ordered Sr0.5Ca0.5O2 [No. 148]
functional: r2SCAN
unit-cell volume (hexagonal axes): 1044 Å³
number of atoms in the cell: 72

Na8ZnMn2O3F8 [No. 156]
functional: r2SCAN+U
unit-cell volume (22 atoms): 272.8 Å³

TbRhSn [P-62m]
functional: r2SCAN
unit-cell volume: 189.2 Å³
number of formula units Z: 3

barium dysprosium iron oxide (BaDyFe4O7) [No. 1]
functional: r2SCAN+U
unit-cell volume: 180.4 Å³
number of atoms in the cell: 13
volume per atom: 13.88 Å³

tantalum niobium sulfide (TaNbS) [No. 129]
functional: r2SCAN
unit-cell volume: 106.1 Å³
number of atoms in the cell: 6

Zn3PdGa3Sn2 intermetallic [No. 189]
functional: PBEsol
unit-cell volume: 166.2 Å³
number of formula units Z: 1

barium strontium rhenium nitride (Ba3SrRe2N6) [No. 164]
functional: r2SCAN
unit-cell volume: 260.8 Å³
number of formula units Z: 1
volume per atom: 21.73 Å³

iron oxyhydroxide [No. 19]
functional: PBE
unit-cell volume: 223.5 Å³
number of formula units Z: 4
volume per atom: 13.97 Å³

CsNaMgCdSb2 [No. 8]
functional: PBEsol
unit-cell volume: 378.1 Å³
number of formula units Z: 2

cubic titanium carbide
functional: PBEsol
unit-cell volume: 79.14 Å³
number of atoms in the cell: 8

LaAuPH [P3m1]
functional: PET-OMat-S+D3(BJ) (machine-learned potential)
unit-cell volume (Z = 1): 68.51 Å³

ordered CdS0.5Te0.5 [No. 156]
functional: r2SCAN
unit-cell volume (4 atoms): 120.8 Å³

Sc2AgZn intermetallic [No. 123]
functional: r2SCAN
unit-cell volume: 76.67 Å³
number of atoms in the cell: 4

Hf3Be2C4 [R-3m]
functional: r2SCAN
unit-cell volume (hexagonal axes): 576.7 Å³
number of formula units Z: 6

Cd2SSe [No. 8]
functional: r2SCAN
unit-cell volume: 217.3 Å³
number of formula units Z: 2
volume per atom: 27.16 Å³

V4GaGeC2 [No. 187]
functional: r2SCAN-L
unit-cell volume (8 atoms): 94.92 Å³

bismuth copper oxyselenide [No. 129]
functional: HSE06
unit-cell volume: 138.2 Å³
number of formula units Z: 2

copper indium aluminum selenide (Cu2InAlSe4) [No. 82]
functional: PBEsol
unit-cell volume: 362.1 Å³
number of formula units Z: 2

SrPbTi2O6 [I4mm]
functional: PBE+U
unit-cell volume (20 atoms): 253.5 Å³

K3SnBS5 [No. 8]
functional: r2SCAN+rVV10
unit-cell volume (20 atoms): 565.6 Å³

potassium iodate [No. 161]
functional: r2SCAN
unit-cell volume (hexagonal axes, Z = 6): 531.6 Å³

Ca3LaPd4 [P4/mmm]
functional: PBEsol
unit-cell volume: 173.5 Å³
number of formula units Z: 1

barium calcium tin oxide (Ba7CaSn12O32) [No. 8]
functional: r2SCANh
unit-cell volume: 1643 Å³
number of atoms in the cell: 104

niobium tin platinum selenide (NbSnPt2Se8) [No. 10]
functional: optB88-vdW
unit-cell volume: 287.6 Å³
number of atoms in the cell: 12